Formula, Space group, System, Functional, Remark, Result
Cd(BF4)Br, C2/m, -, r2SCAN+rVV10 shifted to the HSE06 gap, -, "direct absorption onset at α = 1 μm⁻¹ 4.73 eV; calculated energy difference ΔE (absorption onset minus band gap) 0.04 eV; direct absorption onset at α = 10 μm⁻¹ 5.42 eV; direct contribution to the absorption coefficient at 589 nm 0.00 per μm; ideal solar cell efficiency η (thickness L = 0.5 μm, direct absorption) 0.0 %"
RbMnPuCl6, P-31c, -, r2SCAN+U, -, highest spin moment in any atom-centred sphere 4.71 Bohr magnetons
MnCr2S4, C2/m, for T = 600 K, r2SCAN meta-GGA, -, median group velocity of heat-carrying phonons along the direction of highest thermal conductivity 2.2 km/s; median relaxation time of heat-carrying phonons along the highest-κ direction 2.3 ps
Ba2AgSb(110) surface, Fm-3m, -, r2SCAN+rVV10, -, surface energy σ 0.61 J/m2
berlinite (AlPO4), P3121, -, r2SCAN meta-GGA, -, highest LO frequency of the IR-active modes 1245 cm^-1
YZr2Al6, P6/mmm, -, r2SCAN meta-GGA, -, average Y Bader charge 1.33 e; average Zr Bader charge 1.12 e; average Al Bader charge -0.59 e
SrPdAg4, P-6m2, -, r2SCAN meta-GGA, -, heat of formation -0.27 eV per atom
TlGaSe2, I4/mcm, holes, r2SCAN+SOC, "The undoped crystal's own electrons and holes change the coefficient by 10 μV/K or more up to 10¹⁸ per cm³ at 600 K and up to 10¹⁹ at 900 K, and the second set's often at heavier doping and lower temperature too. Those values hang on the gap, and on giving electrons and holes the same relaxation time. r2SCAN usually makes a gap too narrow. HSE06 gives these bands a gap of 0.73 eV", highest power factor normalised by the relaxation time at 300 K 6.3 ×10¹⁰ W/(m K² s); highest power factor normalised by the relaxation time at 600 K 14 ×10¹⁰ W/(m K² s); highest power factor normalised by the relaxation time at 900 K 22 ×10¹⁰ W/(m K² s)
hexagonal La2O3, P-3m1, N–Zr complex (N_O–Zr_La), r2SCAN meta-GGA, -, "binding energy (N_O^{-} + Zr_La^{+} → (N_O–Zr_La)^{0}, positive means attraction) 0.51 eV; binding energy (N_O^{-} + Zr_La^{-} → (N_O–Zr_La)^{2-}, positive means attraction) 0.23 eV"
NaLaVO4, P4/nmm, "-2.25% strain along [001], no Poisson relaxation", DFT (PBEsol), not the ground state; doubtful, total energy per atom referenced to zero strain 2.846 meV per atom; uniaxial tensile stress (negative in compression) -3.304 GPa
Ti3AgN, Pm-3m, -, r2SCAN meta-GGA, -, intraband plasma frequency 2.49 eV; rms Fermi velocity ⟨v_F²⟩^(1/2) 2.69 ×10⁵ m/s; bulk resistivity × electron mean free path 22.4 ×10⁻¹⁶ Ω m²
KSbP2S6, P21, electrons, HSE06+SOC, -, highest power factor normalised by the relaxation time at 300 K 5.7 ×10¹⁰ W/(m K² s); highest power factor normalised by the relaxation time at 600 K 9.0 ×10¹⁰ W/(m K² s); highest power factor normalised by the relaxation time at 900 K 9.8 ×10¹⁰ W/(m K² s)
NiSiTe, Pca21, at 600 K, r2SCAN meta-GGA, -, wavenumber below which vibrational modes carry 50% of the heat current 61 cm^-1; wavenumber below which vibrational modes carry 90% of the heat current 132 cm^-1
Sc3Au4Zn, P4/mmm, -, r2SCAN meta-GGA, -, resistivity–mean free path product along the worst axis 17.6 ×10⁻¹⁶ Ω m²
RbK2Cu2F7, I4/mmm, -, r2SCAN+U, -, net magnetization 0.00 μ_B/atom
Ba2MgSeO6, Fm-3m, ε_biax = +2.4% in the (001) plane, r2SCAN meta-GGA, -, density 6.076 g/cm³; average nearest-neighbour interatomic distance 2.059 angstrom; minimum first-shell coordination distance d_min of Mg 2.065 angstrom; longest Mg bond length in the first coordination shell 2.232 angstrom; lattice strain Δd/d_0 of the (001) planes -2.142 %
ThTe2, P-3m1, -, r2SCAN+rVV10, -, G-modulus 12 GPa; elastic modulus 30 GPa
Al4NPAs2, P-42m, -, DFT-LDA, -, incompressibility 96 GPa
ScGeSi, Cmcm, -, "a learned potential, on slabs that it relaxed and DFT didn't", -, "mean surface energy γ of the equilibrium morphology (slabs relaxed by ML force field, not by DFT) 1.35 J/m2; fractional contribution of the dominant facet family to the Wulff surface area, using MLFF-relaxed rather than DFT-relaxed slabs 29 %; Wulff shape flatness (MLIP-relaxed slabs, no DFT relaxation) 1.078; elongation of the Wulff construction from slabs optimized with a machine learning interatomic potential but not with DFT 1.02; Wulff shape sphericity (MLIP-relaxed slabs, no DFT relaxation) 0.96"
TbCoO3, Pnma, "(100) surface, 5.5 Å film", DFT (PBEsol), -, electron work function 4.57 eV
LiRhTe2, P-3m1, -, DFT (PBEsol), -, elastic stiffness constant C13 35.40 GPa; elastic stiffness constant C33 49.53 GPa; elastic stiffness constant C44 35.74 GPa; isotropic Poisson ratio (VRH) 0.249; v_L (polycrystal) 3.700 km/s; polycrystalline transverse sound velocity 2.139 km/s
Ba3NiO4, R-3c, "ε_[11-20] = -2.4%, uniaxial", MACE-MPA-0+D3(BJ) (machine-learned potential), -, minimum optical phonon frequency ω_min at the Γ point (imaginary modes negative) 40.65 cm^-1
V3W2Ru, P4/mmm, -, r2SCAN meta-GGA, -, "absorption cross section per particle volume (C_abs/V) for a small sphere immersed in water, 400 to 700 nm 9.4 μm²/μm³; absorption cross section per particle volume (C_abs/V) for a small sphere immersed in water, 700 to 1350 nm 3.8 μm²/μm³"
Sr3Pd4Sb4, Pmmm, -, r2SCAN+rVV10, -, cell volume per atom 25.1 Å³/atom